First-principles data

## RuN2 (Pnnm), at 300 K
r2SCAN results
remark: metallic, and in good metals electrons carry most of the heat; the lattice part leaves out scattering by electrons, so may be too high
κel at 300 K from the Wiedemann–Franz relation: 23 W m-1 K-1
lattice thermal conductivity κL in the a direction: 24 W m-1 K-1
κL along b: 41 W m-1 K-1
κL along c: 25 W m-1 K-1

## RbYP4O12 (P2_1/c)
r2SCAN results
energy separation between the two highest valence bands: 0.00 eV

## LiTaO3 (Pnma), tantalum self-interstitial, in the growth that favours it most
r2SCAN with HSE06 band edges results
remark: From another starting structure this defect rearranged the whole cell, so a lower form exists, its energies are upper limits, and its levels may be wrong
formation energy (charge +2, Fermi level at VBM): -3.79 eV
formation energy (charge +1, Fermi level at VBM): -0.36 eV

## La2Rh3ZnSb4 (P-4m2)
r2SCAN results
Bader partial charge averaged over La sites: 1.57 e
Bader partial charge averaged over Rh sites: -0.91 e
Bader partial charge averaged over Zn sites: 0.17 e
Bader partial charge averaged over Sb sites: -0.15 e